Computed values

r2SCAN shifted to the HSE06 gap run on Na2RuO3 (No. 15) finished: computed excess of the optical onset over the energy gap = 0.01 eV, E_onset (direct absorption, α = 10/μm) = 2.15 eV, α at 589 nm (direct transitions only) = 0.00 per μm, ideal solar cell efficiency η (thickness L = 0.5 μm, direct absorption) = 19.6 %
HSE06 run on Mo3WO12 (No. 75) finished: formation enthalpy = -1.91 eV per atom